Calculated properties

According to HSE06, Li8SnO6 [R-3] has a net magnetic moment μ of 0.00 μ_B/atom.

According to r2SCAN, AgCu2Al [#187] has a mean atomic volume of 16.0 A^3/atom.